First-principles data

RuCoNi2 (R3m, rhombohedral) by PBEsol → unit cell volume (hexagonal axes) 269.9 Å³, number of formula units Z 6, volume per atom 11.25 Å³
Tl2BaW2O8 (R-3m) by r2SCAN → cell volume (hexagonal axes, Z = 3) 710.6 Å³
TiMnIrGe (F-43m) by PET-OMat-S (machine-learned potential) → cell volume 216.7 Å³, number of formula units Z 4, volume per atom 13.55 Å³
MgPtAl (F-43m, cubic) by r2SCAN → cell volume V 221.5 Å³, number of formula units Z 4
cubic caesium lead bromide by LDA → volume of the conventional unit cell 191.0 Å³, number of formula units Z 1
ScInPb2 (P4/mmm, tetragonal) by r²SCAN+rVV10 → unit cell volume 101.3 Å³, number of atoms in the cell 4, volume per atom 25.33 Å³
alpha-zinc pyrovanadate by r2SCAN → unit-cell volume 579.0 Å³, number of formula units Z 4
PbSnS2 (P4/mmm, tetragonal) by LDA → cell volume V 95.36 Å³, number of atoms in the cell 4
NbPd6Zn (P4/mmm) by r2SCAN → unit cell volume (8 atoms) 119.3 Å³
BeAl2S4 (P-42m, tetragonal) by r2SCAN → conventional cell volume (Z = 1) 132.7 Å³
CdZn9 (Amm2, orthorhombic) by PET-MAD-S 1.6 (machine-learned potential) (remark: doubtful: it relaxed to a cell whose proportions differ from the given one's by over 8%) → volume of the conventional unit cell 300.9 Å³, number of formula units Z 2
CoPtNi3Al5 (I4mm, tetragonal) by PBEsol → unit cell volume 486.9 Å³, number of formula units Z 4
magnesium tetraboride (MgB4) (Pnma, orthorhombic) by B3LYP → cell volume (20 atoms) 178.6 Å³
C12H16Cl2AuN4O2 (P-1, triclinic) by HSE06+D3(BJ) → unit cell volume 376.1 Å³, number of atoms in the cell 37
VGaF3 (Pm-3m) by SevenNet-0 (machine-learned potential) → unit cell volume 74.60 Å³, number of atoms in the cell 5
vacancy-ordered double perovskite cesium hexabromohafnate (Fm-3m, cubic) by r²SCAN+rVV10 → cell volume (36 atoms) 1247 Å³
Mn2SeTe (Cm, monoclinic) by PBEsol → unit cell volume 204.4 Å³, number of formula units Z 2
Hg4MgS4Se (R3m, rhombohedral) by PBEsol+D3(BJ) → cell volume (hexagonal axes) 745.3 Å³, number of atoms in the cell 30
LiYSe2 (I41/amd, tetragonal) by r2SCAN → cell volume V (Z = 4) 373.8 Å³, volume per atom 23.36 Å³
TaMo4 (I4/mmm) by PET-OMat-S (machine-learned potential) → volume of the conventional unit cell (10 atoms) 162.2 Å³
Sn2Ge3Se6 (C2) by SCAN+rVV10 → unit cell volume 536.8 Å³, number of formula units Z 2
Ga4Sn (R-3m, rhombohedral) by r²SCAN+rVV10 → conventional cell volume (hexagonal axes, 15 atoms) 303.9 Å³
CuPt2ScO6 (Pm, monoclinic) by r2SCAN → cell volume V (Z = 2) 224.6 Å³, volume per atom 11.23 Å³
kasolite (PbUSiO6·H2O) by r2SCAN → cell volume (48 atoms) 602.9 Å³
Mo6GaGe (Pm-3) by r2SCAN → conventional cell volume 120.7 Å³, number of formula units Z 1
Au4CuSi (P4/mmm, tetragonal) by HSE06 → unit cell volume (Z = 1) 106.9 Å³
V2Pd (Cmcm) by BEEF-vdW → conventional cell volume (Z = 4) 169.0 Å³, volume per atom 14.08 Å³
lanthanum monofluoride (LaF) (P4/nmm, tetragonal) by r2SCAN → volume of the conventional unit cell 98.88 Å³, number of atoms in the cell 4
CaGe3 (I4/mmm, tetragonal) by r2SCAN → unit cell volume 665.0 Å³, number of formula units Z 8
NiCr2TiO6 (R3) by rigid-ion Morse (force field) → volume of the unit cell (hexagonal axes) 301.3 Å³, number of atoms in the cell 30
BAl3N2As2 (P3m1, trigonal) by r2SCAN → cell volume V (8 atoms) 118.0 Å³
KMgSb (P4/nmm, tetragonal) by PET-OMat-S+D3(BJ) (machine-learned potential) → cell volume V 184.1 Å³, number of formula units Z 2